formula; symmetry; case; functional; remark; result; measured
trigonal potassium indium neptunium oxide (K3InNp2O9); P-3m1; -; r²SCAN; -; electron effective mass 6.20 m_e; -
cubic strontium calcium gold phosphide (SrCaAuP); F-43m; -; DFT-LDA; -; "elastic constant C44 22.46 GPa; Poisson's ratio (Hill average) 0.287; longitudinal speed of sound in a polycrystal 3.978 km/s; transverse speed of sound in a polycrystal 2.175 km/s; elastic Debye temperature 254.8 K"; -
trigonal SrCu2GeS4; P3221; -; r²SCAN; -; "energy above hull 0.0 meV/atom; cohesive energy 4.10 eV/atom; density 4.17 g/cm³"; SrCu2GeS4 (trigonal): density = 4.12 g/cm³ (calculated from X-ray cell)
monoclinic Zn2Ge2As3P; C2; -; HSE06 + SOC; -; "undoped Seebeck coefficient (best conducting, 900 K) -368 μV/K; undoped Seebeck coefficient (second, 900 K) -335 μV/K; undoped Seebeck coefficient (third, 900 K) -240 μV/K"; -
BaAg2SnSb2; P-3m1; -; r2SCAN+rVV10; -; "nearest neighbours (Ag–Sb) 2.84 Å; nearest neighbours (Ag–Sn) 3.16 Å; nearest neighbours (Ba–Sb) 3.52 Å"; -
Ba3Hf2TiO9; P-3m1; at 600 K; r²SCAN; -; "lattice thermal conductivity 3.2 W/(m K); isotopically pure lattice thermal conductivity 3.2 W/(m K); lattice thermal conductivity in 100 nm grains 2.7 W/(m K); lattice thermal diffusivity 1.1 mm²/s; isochoric heat capacity 2.82 MJ/(m³ K); heat capacity weighted anharmonic linewidth percent of frequency 5.1"; -
LuBi2O4Br; P4/mmm; -; r²SCAN; -; static dielectric constant 23; -
monoclinic C2H6N3O4PS; Cc; -; r2SCAN+rVV10; -; "electron density of states mass 6.3 m_e; effective density of conduction states at 300 K 4e+20 per cm³; distance to the next conduction band 0.17 eV; hole mass 12 m_e; hole density of states mass 13 m_e; effective density of valence states at 300 K 1.2e+21 per cm³"; -
rhombohedral intermetallic CoNi2Zn; R-3m; (11-20) surface, 7.5 Å thick film; vdW-DF2; -; "density of states within about 0.2 eV of the Fermi level 1.189 states/eV per atom; spin polarisation near the Fermi level -59.58 %; largest spin moment on one atom 1.813 μB"; -
AuIn5Se8; P-42m; -; r2SCAN+rVV10 shifted to the HSE06 gap; -; "calculated onset above band gap 0.10 eV; onset of direct absorption at 10 per μm 2.32 eV; direct absorption at 589 nm 6.6 per μm; efficiency of an ideal solar cell 0.5 μm thick by direct absorption 26.7 %"; -
Ba2ZnBiAs; P21/m; -; r2SCAN + SOC; The undoped crystal's own electrons and holes change the coefficient by 10 μV/K or more up to 10¹⁸ per cm³ at 600 K and up to 10¹⁹ at 900 K, and the second set's often at heavier doping and lower temperature too. Those values hang on the gap, and on giving electrons and holes the same relaxation time. r2SCAN usually makes a gap too narrow. HSE06 gives these bands a gap of 0.57 eV; "undoped Seebeck coefficient (third, 600 K) -65 μV/K; undoped Seebeck coefficient (third, 900 K) -106 μV/K"; -
triclinic CaLaFeSbO6; P1; -; r2SCAN+U shifted to the HSE06 gap; -; "calculated onset above band gap 0.87 eV; onset of direct absorption at 10 per μm 4.85 eV; direct absorption at 589 nm 0.00 per μm; efficiency of an ideal solar cell 0.5 μm thick by direct absorption 0.9 %"; -
monoclinic SnSbSe2Cl; C2/m; -; r2SCAN+rVV10; -; formation energy -0.5 eV/atom; -
rhombohedral Ba2NdSbO6; R-3; point defect W_{Sb}; r2SCAN with HSE06 band edges; further charges may be stable; emission width at 300 K (hole capture at charge 0) 0.67 eV; -
tetragonal intermetallic Fe4NiPt4; I4/mmm; -; r²SCAN; -; "site moments (Fe) 3.23 μB; site moments (Ni) 0.87 μB; site moments (Pt) 0.42 μB"; -
cubic indium gallium phosphide (In3GaP4); P-43m; -; r²SCAN; -; electron effective mass 0.10 m_e; -
tetragonal barium scandium bismuth oxide (BaSc2Bi2O); P4/mmm; -; r2SCAN+rVV10; -; volume 26 Å³/atom; -
triclinic lithium tantalum oxide (LiTaO3); P-1; -; r²SCAN; -; "mean on site force constant (Li) 48 N/m; mean on site force constant (Ta) 564 N/m; mean on site force constant (O) 244 N/m"; -
Na3LiNp2Se6; C2/m; 237Np Mössbauer spectrum; r2SCAN+rVV10; -; isomer shift against NpAl2 (Np) 0.00 mm/s; -
Ta2V3Fe; R-3m; -; GGA-PBEsol; -; "density of states within about 0.2 eV of the Fermi level 0.907 states/eV per atom; shear modulus (Hill average) 92.35 GPa; Young's modulus (Hill average) 244.5 GPa; elastic constant C11 341.0 GPa; elastic constant C12 154.0 GPa; elastic constant C13 183.6 GPa"; -
tetragonal MgAl2GeN4; I-42m; at a temperature of 300 K; r²SCAN; -; "cubic forces at classical thermal displacements percent of harmonic 13; four phonon percent of heat carrying phonons scattering 1; tunnelling percent of conductivity 0.00"; -
orthorhombic titanium niobium germanide (Ti2NbGe6); C222; -; r²SCAN; -; "plasma frequency 4.16 eV; rms Fermi velocity 5.81 ×10⁵ m/s; resistivity times mean free path 17.6 ×10⁻¹⁶ Ω m²; lowest plasma frequency 3.96 eV; highest plasma frequency 4.31 eV; resistivity times mean free path along best axis 16.2 ×10⁻¹⁶ Ω m²"; -
Pnma Ir3Si4(100) on P63mc InN(10-10); -; -; r2SCAN+rVV10; -; "shortest distance across 1.74 Å; interface dipole 0.34 eV"; -
triclinic magnesium gold oxide (MgAuO2); P-1; -; HSE; -; "calculated least direct gap 2.33 eV; calculated band gap with spin-orbit coupling 1.98 eV; calculated least direct gap with spin-orbit coupling 2.28 eV"; -
orthorhombic intermetallic Y2Rh4Sn3; Cmce; -; r²SCAN; -; "electrons per atom (filled shells, Y 4d) 1.9; band centre from the Fermi level (filled shells, Y 4d) -2.61 eV; electrons per atom (filled shells, Rh 4d) 8.5; band centre from the Fermi level (filled shells, Rh 4d) -2.51 eV; electrons per atom (filled shells, Sn 5s) 1.3; band centre from the Fermi level (filled shells, Sn 5s) -8.30 eV"; -
W2Pt2Se5Te3; P3m1; -; r2SCAN+rVV10; -; density of states within about 0.4 eV of the Fermi level 0.323 states/eV per atom; -
triclinic Ce(H2PO2)3·H2O; P-1; -; r2SCAN+rVV10; -; "electrons per atom (filled shells, Ce 5d) 1.0; band centre from the valence band top (filled shells, Ce 5d) -6.60 eV; electrons per atom (filled shells, Ce 4f) 1.2; band centre from the valence band top (filled shells, Ce 4f) -0.33 eV; electrons per atom (filled shells, H 1s) 0.8; band centre from the valence band top (filled shells, H 1s) -6.90 eV"; -
hexagonal Ba3(BO3)As; P63/mmc; point defect N_{O}; r2SCAN with HSE06 band edges; further charges may be stable; emission width at 300 K (electron capture at charge 0) 0.52 eV; -
trigonal LaAgSeSO8; P3m1; (0001) plane strained biaxially by -2.4%; HSEsol; -; calculated smallest direct gap 4.933 eV; -
vacancy-ordered double perovskite Cs2TeI6; -; point defect Ba_{Cs}, in equilibrium with the host's decomposition products; r2SCAN+rVV10 with HSE06 band edges; further charges may be stable; "formation energy with Fermi level at valence band top (charge +1) -0.10 eV; formation energy with Fermi level at valence band top (charge 0) 1.34 eV; formation energy with Fermi level at valence band top (charge -1) 3.60 eV"; -
tetragonal intermetallic YPdSn2; P4/nmm; -; r²SCAN; -; bulk modulus 87 GPa; -
monoclinic barium chromium tantalum selenide (Ba2CrTaSe6); C2/m; -; r2SCAN+rVV10; -; sizes of spin moments (with spin-orbit coupling, Cr) 2.80 μB; -